PbNiNa2O4 in P2/m, neutral antisite Pb on the Ni sublattice (Pb_Ni), 32-atom cell
functional: DFT-r2SCAN
calculated widest gap near the Fermi level: 0.423 eV
calculated gap between filled and empty levels: 0.423 eV